Crystal  Space group  Case  Method  Result
Li2TeCl6  P-31m  -  r²SCAN+rVV10  atomic volume 22 Å³ per atom
NiSeS  No. 198  cobalt atom occupying a nickel lattice site, site fraction 1/8  r²SCAN+rVV10  substitution energy E$_{sub}$ -0.2 eV